Calculations on tetragonal MoTiGe in P4/nmm with DFT-r2SCAN yield a ρ of 7.769 g/cc, a mean NN distance of 2.595 Å, a unit-cell edge length a of 3.592 Å, a lattice constant c of 7.169 Å and a ⟨d⟩ from the Mo site to its 5 NNs of 2.625 Å.

Calculations on monoclinic V4Mn2Na6O15 in P2/c with r²SCAN+U yield a ρ of 3.31 g/cc.

Calculations on amorphous (HfO2)0.857(Al2O3)0.143 with r²SCAN+rVV10 (remark: a learned potential made the glass) yield a mass density of 8.17 g/cc.

Calculations on V2AsSe in P-6m2 with r²SCAN+rVV10 yield a ρ of 6.13 g/cc, an E_compound − E_competing phases of 65 meV atom⁻¹ and a cohesive energy per atom of 4.71 eV atom⁻¹.

Calculations on triclinic V3SnO8 in P1 with r²SCAN+U yield a ρ of 5.34 g/cc and an E_compound − E_competing phases of 32 meV atom⁻¹.

With DFT-HSE06, we obtain for YScTl2S4 in P2/m a ρ of 5.621 g/cc, a mean NN distance of 2.788 Å, a unit-cell edge length a of 6.771 Å, a b of 3.909 Å, a lattice constant c of 7.821 Å and a β (conventional cell) of 106.7 °.

Calculations on Na3Pt in P63/mmc with r²SCAN+rVV10 yield a ρ of 4.72 g/cc, an E_compound − E_competing phases of 114 meV atom⁻¹, a cohesive energy per atom of 2.41 eV atom⁻¹ and a total density of states (TDOS) at EF of 0.37 per eV per atom.

Calculations on rhombohedral Nb2Sr3O8 in R-3m with DFT-r2SCAN (remark: elastically unstable) yield a ρ of 4.70 g/cc.

Calculations on rhombohedral CdCaO2 in R-3m with DFT-r2SCAN yield a ρ of 5.75 g/cc, an E_compound − E_competing phases of 1 meV atom⁻¹ and a cohesive energy per atom of 4.46 eV atom⁻¹.

Calculations on amorphous Zr40Cu35Al15Ni10 (at.%) with DFT-r2SCAN (remark: a learned potential made the glass) yield a mass density of 6.84 g/cc.

With r²SCAN+rVV10, we obtain for amorphous As7Se65Te28 a mass density of 4.829 g/cc, an average atomic coordination of 2.150 and an average bond distance of 2.521 Å.

Calculations on monoclinic Al2Sr3P4 in C2/c with r²SCAN+rVV10 yield a ρ of 3.30 g/cc, an E_compound − E_competing phases of -50 meV atom⁻¹ and a cohesive energy per atom of 4.25 eV atom⁻¹.

With DFT-PBEsol, we obtain for hexagonal Ti2Hf in P6/mmm a ρ of 8.31 g/cc, an E_compound − E_competing phases of -6 meV atom⁻¹ and a total density of states (TDOS) at EF of 0.91 per eV per atom.

Calculations on tetragonal Mg5YSi in P4/nmm with DFT-r2SCAN yield a ρ of 2.56 g/cc, an E_compound − E_competing phases of 54 meV atom⁻¹, a cohesive energy per atom of 2.70 eV atom⁻¹ and a total density of states (TDOS) at EF of 0.38 per eV per atom.

Calculations on monoclinic Ni4ScSi3 in Cm with DFT-r2SCAN yield a ρ of 6.01 g/cc, an E_compound − E_competing phases of 43 meV atom⁻¹, a cohesive energy per atom of 5.25 eV atom⁻¹ and a total density of states (TDOS) at EF of 0.44 per eV per atom.

With DFT-r2SCAN, we obtain for orthorhombic Bi4Pb4Sr3BaS2 in Amm2 a ρ of 6.788 g/cc, a mean NN distance of 3.000 Å, a unit-cell edge length a of 7.749 Å, a b of 7.746 Å, a lattice constant c of 17.35 Å and a ⟨d⟩ from the Pb site to its 2 NNs of 2.741 Å.

With DFT-r2SCAN, we obtain for orthorhombic ZrP2 in Pnma a ρ of 5.03 g/cc, a cohesive energy per atom of 5.24 eV atom⁻¹ and a total density of states (TDOS) at EF of 0.13 per eV per atom. Experiment gives it a density of 5.098 g/cm³ (X-ray).

Calculations on trigonal BeHg20S21 in P3 with HSEsol yield a ρ of 7.62 g/cc and an E_compound − E_competing phases of 12 meV atom⁻¹.

Calculations on trigonal CuTmSe2 in P3m1 with r²SCANh yield a ρ of 7.21 g/cc and an E_compound − E_competing phases of -1 meV atom⁻¹. In experiments on CuTmSe2 (trigonal, P-3), the density is 7.04 g/cm³ (direct density measurement).

Calculations on tetragonal Mg2Tm5S8 in I4/mmm with DFT-r2SCAN yield a ρ of 6.17 g/cc, an E_compound − E_competing phases of 64 meV atom⁻¹ and a total density of states (TDOS) at EF of 0.23 per eV per atom.

Calculations on YNbCo in Pbcm with DFT-r2SCAN yield a ρ of 6.79 g/cc, an E_compound − E_competing phases of 173 meV atom⁻¹, a cohesive energy per atom of 5.01 eV atom⁻¹ and a total density of states (TDOS) at EF of 0.73 per eV per atom.

Calculations on tetragonal Ir2WMg in P4/mmm with DFT-r2SCAN yield a ρ of 16.43 g/cc, an E_compound − E_competing phases of 5 meV atom⁻¹, a cohesive energy per atom of 6.36 eV atom⁻¹ and a total density of states (TDOS) at EF of 0.45 per eV per atom.

With DFT-r2SCAN, we obtain for monoclinic Zn3O2 in Cm a ρ of 6.06 g/cc, an E_compound − E_competing phases of 26 meV atom⁻¹, a cohesive energy per atom of 3.30 eV atom⁻¹ and a total density of states (TDOS) at EF of 0.06 per eV per atom.

Calculations on amorphous (SiO2)0.718(Li2O)0.186(Y2O3)0.096 with r²SCAN+rVV10 (remark: a learned potential made the glass) yield a mass density of 2.95 g/cc.

With DFT-PBEsol, we obtain for monoclinic Cu2Ag2Ni3 in C2/m a ρ of 9.930 g/cc, a mean NN distance of 2.492 Å, a unit-cell edge length a of 8.215 Å, a b of 3.699 Å, a lattice constant c of 5.774 Å and a β (conventional cell) of 98.44 °.

With DFT-r2SCAN, we obtain for monoclinic Bi2Cd2Mg3CaSb2 in P2/m a ρ of 5.83 g/cc, an E_compound − E_competing phases of 38 meV atom⁻¹, a cohesive energy per atom of 2.36 eV atom⁻¹ and a total density of states (TDOS) at EF of 0.04 per eV per atom.

With DFT-r2SCAN, we obtain for BaNi2C2 in Cmmm a ρ of 5.41 g/cc, a cohesive energy per atom of 5.33 eV atom⁻¹ and a total density of states (TDOS) at EF of 0.204 per eV per atom.

With DFT-r2SCAN, we obtain for rhombohedral HgCaCl2 in R-3m a ρ of 3.929 g/cc, a mean NN distance of 3.045 Å, a unit-cell edge length a of 4.057 Å, a lattice constant c of 27.71 Å and a ⟨d⟩ from the Cl site to its 3 NNs of 2.739 Å.

Calculations on monoclinic Ag2GeF8 in C2/m with r²SCAN+rVV10 yield a ρ of 5.18 g/cc.

With DFT-r2SCAN, we obtain for triclinic LaLi6As3 in P1 a ρ of 3.74 g/cc and a cohesive energy per atom of 3.16 eV atom⁻¹.

With DFT-PBEsol, we obtain for tetragonal Pt2PdSc4 in I4/mmm a ρ of 8.78 g/cc, an E_compound − E_competing phases of 88 meV atom⁻¹ and a total density of states (TDOS) at EF of 0.67 per eV per atom.

Calculations on CaB4 in P4/mbm with DFT-r2SCAN yield a ρ of 2.65 g/cc, an E_compound − E_competing phases of -19 meV atom⁻¹, a cohesive energy per atom of 5.84 eV atom⁻¹ and a total density of states (TDOS) at EF of 0.13 per eV per atom.